When LiTlMgTe2 (I-4m2) (element: Tl) is calculated with r2SCAN+rVV10, harmonic, the r2SCAN first phonon gap ω_top/ω_bottom (no gap = 1) is 1.07, the zero-point energy E_ZP from r2SCAN phonons is 27.2 meV/atom, the S_vib(298 K, r2SCAN) is 225.5 J/(mol K), the r2SCAN Tl-projected mean phonon frequency ⟨ω⟩ is 25 1/cm and the average force constant of the Tl atoms from the r2SCAN meta-GGA is 9 N/m. We ran r2SCAN+rVV10, harmonic on ThMn4P2 (P42/mnm) (element: Mn) and found that its r2SCAN first phonon gap ω_top/ω_bottom (no gap = 1) is 1.11, its zero-point energy E_ZP from r2SCAN phonons is 37.2 meV/atom, its S_vib(298 K, r2SCAN) is 204.4 J/(mol K), its isochoric heat capacity at 298 K from r2SCAN harmonic lattice dynamics is 160.3 J/(mol K), its r2SCAN Mn-projected mean phonon frequency ⟨ω⟩ is 182 1/cm and its square root of the one-axis MSD of manganese atoms at 298 K calculated with the r²SCAN functional is 0.077 Å.